Computed values

La2Ca3N4 [C2/m] | r2SCAN | unit cell volume 641.9 Å³ | number of formula units Z 4 | volume per atom 17.83 Å³
RhAuO2 [P63/mmc] | r2SCAN+D3(BJ) | unit cell volume (8 atoms) 100.6 Å³ | volume per atom 12.57 Å³
Ga2AlAg3Se6 [P31m] | r2SCAN | conventional cell volume 261.0 Å³ | number of atoms in the cell 12
layered lithium cobaltate [R-3m] | PBE | unit cell volume (hexagonal axes, 12 atoms) 98.52 Å³ | volume per atom 8.210 Å³
Sc4TiN5 [I4/mmm] | r2SCAN | unit cell volume 218.8 Å³ | number of formula units Z 2
orthorhombic lanthanum gallate [Pnma] | HSE06 | unit cell volume (Z = 4) 236.0 Å³
Cr2Cs3H3F6 [P3m1] | r2SCAN+rVV10 | unit cell volume (Z = 1) 240.1 Å³
KPa2ZrP4 [R-3m] | r2SCAN | cell volume (hexagonal axes) 568.8 Å³ | number of formula units Z 3